First-principles data

F on O's site in K2ZrGe2O7 (C2/c) (site 8f at 0.13 0.06 0.46) was studied in r2SCAN with HSE06 band edges, where its transition level above valence band (+1/-1) equals 4.17 eV and its transition level below conduction band (+1/-1) equals 1.77 eV.

Within r2SCAN with HSE06 band edges, scandium at the hafnium position (Sc_Hf) in Ag₃HfF₇ (Cm, monoclinic) (remark: further charges may be stable; Its formation energy is below zero at every Fermi level, so either the crystal takes up this defect in bulk, or a competing phase that would limit it isn't listed) is found to have a transition level above valence band (0/-1) of 2.05 eV and a transition level below conduction band (0/-1) of 1.45 eV.

O vacancy in Hg(NO3)(OH) (P21/c) (site 4e at 0.44 0.2 0.5) was studied in DD-RSH-CAM (remark: further charges may be stable), where its transition level above valence band (+2/+1) equals 1.31 eV, its transition level below conduction band (+2/+1) equals 4.55 eV, its transition level above valence band (+1/0) equals 2.63 eV and its transition level below conduction band (+1/0) equals 3.23 eV.

Within PBE0, the beryllium–carbon complex (Be_Al–C_N) in wurtzite aluminum nitride (P6₃mc, hexagonal) is found to have a transition level above valence band (0/-1) of 2.13 eV and a transition level above valence band (-1/-2) of 3.28 eV.

Within r2SCAN+rVV10 with HSE06 band edges, antimony at the tin position (Sb_Sn) in K₂Au₂SnS₄ (P1̄, triclinic) is found to have a transition level above valence band (+1/0) of 1.41 eV, a transition level below conduction band (+1/0) of 1.25 eV, a transition level above valence band (0/-1) of 1.74 eV and a transition level below conduction band (0/-1) of 0.93 eV.

Within PBE0, antisite nitrogen on the oxygen sublattice (N_O) in disilicon dinitride oxide (Cmc2₁, orthorhombic) is found to have a transition level above valence band (+1/0) of 0.67 eV and a transition level above valence band (0/-1) of 2.51 eV.

An iodine vacancy (V_I) in laurionite-type barium hydroxide iodide was studied in r2SCAN+rVV10 with HSE06 band edges, where its transition level above valence band (+1/0) equals 3.84 eV, its transition level below conduction band (+1/0) equals 1.43 eV, its transition level above valence band (0/-1) equals 4.80 eV and its transition level below conduction band (0/-1) equals 0.47 eV.

Within DD-RSH-CAM, aluminum at the zirconium position (Al_Zr) in zirconium pyrophosphate (Pnnm, orthorhombic) (remark: further charges may be stable; The perfect crystal gains by a distortion that a defect or a carrier set off in another calculation, so it is probably unstable at 0 K, and these numbers are for the undistorted form) is found to have a transition level above valence band (0/-1) of 2.87 eV and a transition level below conduction band (0/-1) of 6.15 eV.

An oxygen vacancy (Vac_O) in aluminum vanadate (C2/m, monoclinic) (site 4i at 0.14 0 0.01) was studied in HSE (remark: further charges may be stable), where its transition level above valence band (+2/+1) equals 2.11 eV and its transition level below conduction band (+2/+1) equals 1.76 eV.

A sodium vacancy (V_Na) in NaAu(IO₃)₄ (P1, triclinic) was studied in HSE, where its transition level above valence band (+1/0) equals 0.51 eV, its transition level below conduction band (+1/0) equals 3.09 eV, its transition level above valence band (0/-1) equals 0.67 eV and its transition level below conduction band (0/-1) equals 2.92 eV.

Tantalum at the lanthanum position (Ta_La) in melt-quenched amorphous O₆₀La₂₀Al₂₀ (mean over sites) was studied in HSE (remark: this method failed its lab check; a learned potential made the glass), where its transition level above valence band (+2/+1) equals 3.94 eV, its transition level below conduction band (+2/+1) equals 1.32 eV, its transition level above valence band (+1/0) equals 4.28 eV, its transition level below conduction band (+1/0) equals 0.98 eV, its transition level above valence band (0/-1) equals 4.65 eV and its transition level below conduction band (0/-1) equals 0.62 eV.

Within DD-RSH-CAM, a nitrogen vacancy (V_N) in LiSi₂N₃ (Cmc2₁, orthorhombic) (site 4a at 0 0.23 0.57) (remark: further charges may be stable) is found to have a transition level above valence band (-1/-3) of 6.35 eV and a transition level below conduction band (-1/-3) of 1.31 eV.